| Crystal | Symmetry | Method | Volumetric mass density [g/cm³] | E_coh [eV atom⁻¹] | Density of states at the Fermi level [per eV per atom] |
|---|---|---|---|---|---|
| Pa1 Tc2 Th1 | No. 225 | DFT-r2SCAN | 12.77 | 6.27 | 0.79 |